DFT results

1. copper(100) on top of niobium monoboride (010), fit 2: r²SCAN+rVV10 work of interfacial separation 3.71 J/m2, shortest interfacial contact distance 2.36 angstrom, Φ(Cu) − Φ(NbB) 0.517 eV
2. B$_5$N$_3$PAs (Imm2), sheared by +0.75% between the [001] and [100] axes: r²SCAN0 calculated VBM–CBM gap 2.12 eV
3. MgK$_2$B$_4$N$_4$H$_{20}$ (I4$_1$/a), holes: r²SCAN with spin–orbit coupling (remark: The holes are so heavy that they may hop rather than move in bands, which the calculation assumes) highest power factor normalised by the relaxation time at room temperature 8.7 ×10¹⁰ W/(m K² s), highest power factor normalised by the relaxation time at 600 K 9.3 ×10¹⁰ W/(m K² s), highest power factor normalised by the relaxation time at 900 K 9.4 ×10¹⁰ W/(m K² s)
4. MnAlCl6 (C2): r²SCAN with spin–orbit coupling magnetic anisotropy constant K 0.016 MJ/m³, magnetocrystalline anisotropy energy 0.018 meV per magnetic atom, spin magnetization 0.26 T